DFT-r2SCAN predicts that Cu7Cd4As in Pnnm has an energy above hull of 22 meV/atom, a cohesive energy of 2.89 eV/atom, a states at Fermi level of 0.28 per eV per atom, an unenhanced Sommerfeld coefficient of 7.9 mJ/(mol K²) and a density of 9.06 g/cm³.
DFT-r2SCAN gives Fe2Am2O3Se2 in I4/mmm an energy above hull of 61 meV/atom, a cohesive energy of 5.00 eV/atom, a states at Fermi level of 0.56 per eV per atom, an unenhanced Sommerfeld coefficient of 11.88 mJ/(mol K²), a density of 8.97 g/cm³ and a formation energy with spin-orbit coupling of -1.985 eV/atom.
DFT-r2SCAN predicts that Sr2Pt4Zn3Ge in P-4m2 has an energy above hull of 50 meV/atom, a cohesive energy of 4.23 eV/atom, a states at Fermi level of 0.42 per eV per atom, an unenhanced Sommerfeld coefficient of 9.9 mJ/(mol K²), a density of 10.42 g/cm³ and a formation energy with spin-orbit coupling of -0.742 eV/atom.
DFT-r2SCAN gives Cu₆FeGeSe₈ in F-43m, No. 216 an energy above hull of 18 meV/atom, a cohesive energy of 3.54 eV/atom, a states at Fermi level of 0.65 per eV per atom, an unenhanced Sommerfeld coefficient of 24.5 mJ/(mol K²) and a density of 5.68 g/cm³.
DFT-r2SCAN predicts that La₂MgRh₄Ga₃ in P-4m2, No. 115 has an energy above hull of 0.0 meV/atom, a cohesive energy of 4.81 eV/atom, a states at Fermi level of 0.43 per eV per atom, an unenhanced Sommerfeld coefficient of 10.2 mJ/(mol K²) and a density of 8.02 g/cm³.
DFT-r2SCAN predicts that Zr₃Ir₂Au₃ in P-62m, No. 189 has an energy above hull of 6 meV/atom, a cohesive energy of 5.96 eV/atom, a states at Fermi level of 0.51 per eV per atom, an unenhanced Sommerfeld coefficient of 9.60 mJ/(mol K²), a density of 13.92 g/cm³ and a formation energy with spin-orbit coupling of -0.765 eV/atom.
DFT-r2SCAN gives Chevrel phase InMo6Se8 in R-3 an energy above hull of 32 meV/atom, a cohesive energy of 4.34 eV/atom, a states at Fermi level of 0.63 per eV per atom, an unenhanced Sommerfeld coefficient of 22.2 mJ/(mol K²) and a density of 6.74 g/cm³.
DFT-r2SCAN predicts that MnPdSb₄ in P2/m, No. 10 has an energy above hull of 29 meV/atom, a cohesive energy of 3.14 eV/atom, a states at Fermi level of 0.35 per eV per atom, an unenhanced Sommerfeld coefficient of 4.98 mJ/(mol K²), a density of 7.45 g/cm³ and a formation energy with spin-orbit coupling of -0.220 eV/atom.
DFT-r2SCAN predicts that La₃In₄Ge in I4/mcm, No. 140 has an energy above hull of 10 meV/atom, a cohesive energy of 3.89 eV/atom, a states at Fermi level of 0.72 per eV per atom, an unenhanced Sommerfeld coefficient of 13.52 mJ/(mol K²) and a density of 6.87 g/cm³.
r2SCAN+rVV10 gives Cs2CrPu2S6 in C2/m an energy above hull of 48 meV/atom, a cohesive energy of 4.48 eV/atom, a states at Fermi level of 0.59 per eV per atom, an unenhanced Sommerfeld coefficient of 15.4 mJ/(mol K²) and a density of 5.19 g/cm³.
DFT-r2SCAN predicts that Sc₂ZrCo₅B₂ in P4/mbm, No. 127 has an energy above hull of 66 meV/atom, a cohesive energy of 5.39 eV/atom, a states at Fermi level of 0.21 per eV per atom, an unenhanced Sommerfeld coefficient of 4.9 mJ/(mol K²) and a density of 6.83 g/cm³.
DFT-r2SCAN predicts that SrAg₁₀In₂ in Fmmm, No. 69 has an energy above hull of 62 meV/atom, a cohesive energy of 2.80 eV/atom, a states at Fermi level of 0.29 per eV per atom, an unenhanced Sommerfeld coefficient of 8.7 mJ/(mol K²) and a density of 8.84 g/cm³.
DFT-r2SCAN predicts that AgPdCl₂F₄ in P-1, No. 2 has an energy above hull of 34 meV/atom, a cohesive energy of 2.73 eV/atom, a states at Fermi level of 0.26 per eV per atom, an unenhanced Sommerfeld coefficient of 4.96 mJ/(mol K²) and a density of 4.69 g/cm³.
DFT-r2SCAN predicts that Au₆ZnAl₂ in Fmmm, No. 69 has an energy above hull of 27 meV/atom, a cohesive energy of 3.49 eV/atom, a states at Fermi level of 0.24 per eV per atom, an unenhanced Sommerfeld coefficient of 5.22 mJ/(mol K²), a density of 14.62 g/cm³ and a formation energy with spin-orbit coupling of -0.257 eV/atom.
DFT-r2SCAN gives CoPd₅As in P4/mmm, No. 123 an energy above hull of 16 meV/atom, a cohesive energy of 4.23 eV/atom, a states at Fermi level of 0.29 per eV per atom, an unenhanced Sommerfeld coefficient of 4.83 mJ/(mol K²) and a density of 10.34 g/cm³.
DFT-r2SCAN predicts that ZrNiGa₅ in P4/mmm, No. 123 has an energy above hull of 38 meV/atom, a cohesive energy of 3.93 eV/atom, a states at Fermi level of 0.34 per eV per atom, an unenhanced Sommerfeld coefficient of 5.60 mJ/(mol K²) and a density of 7.36 g/cm³.
DFT-r2SCAN predicts that Sr₂Ag₃In₄Sn in P-4m2, No. 115 has an energy above hull of 35 meV/atom, a cohesive energy of 2.87 eV/atom, a states at Fermi level of 0.38 per eV per atom, an unenhanced Sommerfeld coefficient of 8.9 mJ/(mol K²), a density of 6.87 g/cm³ and a formation energy with spin-orbit coupling of -0.372 eV/atom.
DFT-r2SCAN predicts that zirconium sulfocarbide MAX phase (Zr2CS) has an energy above hull of 0.0 meV/atom, a cohesive energy of 7.04 eV/atom, a states at Fermi level of 0.17 per eV per atom, an unenhanced Sommerfeld coefficient of 1.64 mJ/(mol K²) and a density of 6.06 g/cm³. Measurements on Zr2CS (P63/mmc) find a density of 6.2 g/cm³.
r2SCAN+U+rVV10 gives K₃Ag₂VCl₉ in P-3m1, No. 164 an energy above hull of 39 meV/atom, a states at Fermi level of 0.14 per eV per atom, an unenhanced Sommerfeld coefficient of 5.0 mJ/(mol K²) and a density of 3.06 g/cm³.
DFT-r2SCAN predicts that V7Ga3H2 in Cmmm has an energy above hull of 0.0 meV/atom, a cohesive energy of 4.12 eV/atom, a states at Fermi level of 0.48 per eV per atom, an unenhanced Sommerfeld coefficient of 13.7 mJ/(mol K²) and a density of 6.80 g/cm³.
DFT-r2SCAN gives V₂CSb in P6₃/mmc, No. 194 an energy above hull of 124 meV/atom, a cohesive energy of 5.23 eV/atom, a states at Fermi level of 0.43 per eV per atom, an unenhanced Sommerfeld coefficient of 4.08 mJ/(mol K²), a density of 7.18 g/cm³ and a formation energy with spin-orbit coupling of -0.353 eV/atom.
DFT-r2SCAN predicts that CsCoRuP₂ in I-4m2, No. 119 has an energy above hull of 0.0 meV/atom, a cohesive energy of 4.37 eV/atom, a states at Fermi level of 0.33 per eV per atom, an unenhanced Sommerfeld coefficient of 3.90 mJ/(mol K²) and a density of 5.51 g/cm³.
DFT-r2SCAN predicts that Cs₂Zn₃RhF₁₂ in R-3m, No. 166 has an energy above hull of 29 meV/atom, a cohesive energy of 3.71 eV/atom, a states at Fermi level of 0.27 per eV per atom, an unenhanced Sommerfeld coefficient of 11.5 mJ/(mol K²) and a density of 4.57 g/cm³.
DFT-r2SCAN gives Pt5ZnP in P4/mmm an energy above hull of 0.0 meV/atom, a cohesive energy of 5.22 eV/atom, a states at Fermi level of 0.40 per eV per atom, an unenhanced Sommerfeld coefficient of 6.58 mJ/(mol K²), a density of 16.96 g/cm³ and a formation energy with spin-orbit coupling of -0.431 eV/atom.
DFT-r2SCAN gives IrAgIn4 in I4/mcm an energy above hull of 52 meV/atom, a cohesive energy of 3.41 eV/atom, a states at Fermi level of 0.49 per eV per atom, an unenhanced Sommerfeld coefficient of 6.90 mJ/(mol K²), a density of 9.91 g/cm³ and a formation energy with spin-orbit coupling of -0.145 eV/atom.
DFT-r2SCAN predicts that Ce₂Ti₂O₅S₂ in I4/mmm, No. 139 has an energy above hull of 0.0 meV/atom, a cohesive energy of 6.57 eV/atom, a states at Fermi level of 0.38 per eV per atom, an unenhanced Sommerfeld coefficient of 9.9 mJ/(mol K²) and a density of 4.97 g/cm³.
DFT-r2SCAN gives Ti₆CO₃N₂ in C2/m, No. 12 an energy above hull of 25 meV/atom, a cohesive energy of 6.70 eV/atom, a states at Fermi level of 0.42 per eV per atom, an unenhanced Sommerfeld coefficient of 11.9 mJ/(mol K²) and a density of 5.31 g/cm³.
r2SCAN+U+rVV10 gives K₂Cu₂Cl₅ in Ima2, No. 46 an energy above hull of 17 meV/atom, a states at Fermi level of 0.29 per eV per atom, an unenhanced Sommerfeld coefficient of 6.03 mJ/(mol K²) and a density of 2.88 g/cm³.
DFT-r2SCAN gives Sr₂LaMg in P4mm, No. 99 an energy above hull of 62 meV/atom, a cohesive energy of 2.31 eV/atom, a states at Fermi level of 0.78 per eV per atom, an unenhanced Sommerfeld coefficient of 7.32 mJ/(mol K²) and a density of 3.25 g/cm³.
DFT-r2SCAN predicts that Y₂RhZn in Amm2, No. 38 has an energy above hull of 26 meV/atom, a cohesive energy of 4.41 eV/atom, a states at Fermi level of 0.71 per eV per atom, an unenhanced Sommerfeld coefficient of 6.68 mJ/(mol K²) and a density of 6.45 g/cm³.
DFT-r2SCAN gives AuGaSn in P-1, No. 2 an energy above hull of 66 meV/atom, a cohesive energy of 3.27 eV/atom, a states at Fermi level of 0.31 per eV per atom, an unenhanced Sommerfeld coefficient of 2.19 mJ/(mol K²), a density of 9.84 g/cm³ and a formation energy with spin-orbit coupling of -0.111 eV/atom.
r2SCAN+rVV10 predicts that TiV₂S₆ in C2/m, No. 12 has an energy above hull of 38 meV/atom, a cohesive energy of 4.87 eV/atom, a states at Fermi level of 0.24 per eV per atom, an unenhanced Sommerfeld coefficient of 5.13 mJ/(mol K²) and a density of 3.38 g/cm³.